r2SCAN gives B$_3$LaMo in P2$_1$/m a ⟨V$_{Bader}$⟩(La) of 19.2 Å³, a ⟨V$_{Bader}$⟩(Mo) of 14.0 Å³ and a ⟨V$_{Bader}$⟩(B) of 9.3 Å³.

r2SCAN gives AlCaGePt$_2$ in P4/nmm a ⟨V$_{Bader}$⟩(Ca) of 13.3 Å³, a ⟨V$_{Bader}$⟩(Pt) of 27.8 Å³, a ⟨V$_{Bader}$⟩(Al) of 7.1 Å³ and a ⟨V$_{Bader}$⟩(Ge) of 16.4 Å³.

r2SCAN predicts that Pt$_3$Tc in I4/mmm has a ⟨V$_{Bader}$⟩(Tc) of 12.9 Å³ and a ⟨V$_{Bader}$⟩(Pt) of 15.7 Å³.

r2SCAN predicts that CsF$_6$Na$_2$Tl in R3 has a ⟨V$_{Bader}$⟩(Cs) of 33.6 Å³, a ⟨V$_{Bader}$⟩(Na) of 8.5 Å³, a ⟨V$_{Bader}$⟩(Tl) of 16.1 Å³ and a ⟨V$_{Bader}$⟩(F) of 17.0 Å³.

r²SCAN+U predicts that Ba$_2$Fe$_{11}$Ge$_2$O$_{22}$ in P-3m1 has a ⟨V$_{Bader}$⟩(Ba) of 22.8 Å³, a ⟨V$_{Bader}$⟩(Fe) of 7.9 Å³, a ⟨V$_{Bader}$⟩(Ge) of 7.9 Å³ and a ⟨V$_{Bader}$⟩(O) of 12.6 Å³.

r²SCAN+U+rVV10 predicts that Br$_8$CuMn$_3$ in C2/m has a ⟨V$_{Bader}$⟩(Cu) of 11.8 Å³, a ⟨V$_{Bader}$⟩(Mn) of 12.0 Å³ and a ⟨V$_{Bader}$⟩(Br) of 33.2 Å³.

r²SCAN+rVV10 gives Cl$_6$GeTlY in P312 a ⟨V$_{Bader}$⟩(Tl) of 32.6 Å³, a ⟨V$_{Bader}$⟩(Y) of 14.0 Å³, a ⟨V$_{Bader}$⟩(Ge) of 16.3 Å³ and a ⟨V$_{Bader}$⟩(Cl) of 34.0 Å³.

r²SCAN+rVV10 predicts that At$_6$Rb$_2$Ti in Fm-3m has a ⟨V$_{Bader}$⟩(Rb) of 31.5 Å³, a ⟨V$_{Bader}$⟩(Ti) of 11.3 Å³ and a ⟨V$_{Bader}$⟩(At) of 52.4 Å³.

r²SCAN+rVV10 gives BiPd2F8 in C2/m a ⟨V$_{Bader}$⟩(Bi) of 17.1 Å³, a ⟨V$_{Bader}$⟩(Pd) of 13.8 Å³ and a ⟨V$_{Bader}$⟩(F) of 14.2 Å³.

r²SCAN+rVV10 predicts that Ga$_2$I$_4$InNa in P2/m has a ⟨V$_{Bader}$⟩(Na) of 10.7 Å³, a ⟨V$_{Bader}$⟩(In) of 30.3 Å³, a ⟨V$_{Bader}$⟩(Ga) of 24.8 Å³ and a ⟨V$_{Bader}$⟩(I) of 49.0 Å³.

r2SCAN predicts that CrSb$_2$Ti$_4$ in I4/mcm has a ⟨V$_{Bader}$⟩(Ti) of 12.1 Å³, a ⟨V$_{Bader}$⟩(Cr) of 18.6 Å³ and a ⟨V$_{Bader}$⟩(Sb) of 33.5 Å³.

r2SCAN predicts that ScNiP in P21/m has a ⟨V$_{Bader}$⟩(Sc) of 10.0 Å³, a ⟨V$_{Bader}$⟩(Ni) of 12.7 Å³ and a ⟨V$_{Bader}$⟩(P) of 18.7 Å³.

r2SCAN gives Fe$_4$Ni$_3$Pd in Pmma a ⟨V$_{Bader}$⟩(Fe) of 10.8 Å³, a ⟨V$_{Bader}$⟩(Ni) of 12.0 Å³ and a ⟨V$_{Bader}$⟩(Pd) of 15.7 Å³.

r2SCAN gives CaIn$_{15}$Sn$_4$ in P4/mmm a ⟨V$_{Bader}$⟩(Ca) of 15.0 Å³, a ⟨V$_{Bader}$⟩(In) of 26.8 Å³ and a ⟨V$_{Bader}$⟩(Sn) of 28.9 Å³.

r2SCAN predicts that MoAlSi in Fdd2 has a ⟨V$_{Bader}$⟩(Mo) of 19.0 Å³, a ⟨V$_{Bader}$⟩(Al) of 6.5 Å³ and a ⟨V$_{Bader}$⟩(Si) of 17.1 Å³.

r²SCAN+rVV10 gives Br$_6$In$_2$NaTl$_3$ in C2/m a ⟨V$_{Bader}$⟩(Na) of 10.0 Å³, a ⟨V$_{Bader}$⟩(Tl) of 32.7 Å³, a ⟨V$_{Bader}$⟩(In) of 30.9 Å³ and a ⟨V$_{Bader}$⟩(Br) of 39.0 Å³.